Calculated properties

compound  symmetry  functional  result
MgHgTe2  I-42d  r²SCAN+rVV10  cell volume 544.3 Å³; number of atoms in the cell 16; volume per atom 34.02 Å³
In4As3Bi  P-43m  PET-OMAD-S (machine-learned potential)  unit cell volume (8 atoms) 243.9 Å³
TiIrCoIn  F-43m  SevenNet-l3i5 (machine-learned potential)  unit cell volume 244.2 Å³; number of formula units Z 4
ZrTi2AgN  P4/mmm  PET-OMAD-S (machine-learned potential)  cell volume 74.63 Å³; number of atoms in the cell 5
PtCoGeSi  P4mm  GGA-PBEsol  unit-cell volume (Z = 1) 53.69 Å³
MgCuAs  P-62m  r²SCAN  unit cell volume (9 atoms) 144.8 Å³; volume per atom 16.09 Å³
alpha-AlF3  R-3c  HSE  cell volume (hexagonal axes) 271.2 Å³; number of formula units Z 6
Pt5Ga3  Pbam  r²SCAN  cell volume V (16 atoms) 238.1 Å³
Ba2Mg4InSn3  P-4m2  GGA-PBEsol  volume of the conventional unit cell 283.1 Å³; number of formula units Z 1
Be2SnPbPAs3  P1  PET-OMat-S (machine-learned potential)  cell volume V 180.8 Å³; number of formula units Z 1
Sr2TiRuO6  Fm-3m  r²SCAN  volume of the conventional unit cell (40 atoms) 480.3 Å³; volume per atom 12.01 Å³
ZrTiAg2Ge4  P4mm  r²SCAN  volume of the conventional unit cell 138.5 Å³; number of formula units Z 1; volume per atom 17.31 Å³
CrB3  R-3m  GGA-PBEsol  cell volume V (hexagonal axes, 24 atoms) 186.5 Å³
CaZnIn  C2/m  GGA-PBEsol  volume of the unit cell (Z = 4) 276.6 Å³
CsAgTe  P63/mmc  GGA-PBEsol  cell volume (Z = 2) 216.4 Å³
Fe2Te3Se  Pm  LDA  cell volume V (6 atoms) 115.9 Å³